First-principles data

Ta3Zr2Fe2 [C2/m] was studied in PBEsol, where its unit cell volume equals 237.9 Å³ and its number of atoms in the cell equals 14.
Within r2SCAN, NiAu2Zn [P4mm] is found to have a unit cell volume of 58.56 Å³ and a number of formula units Z of 1.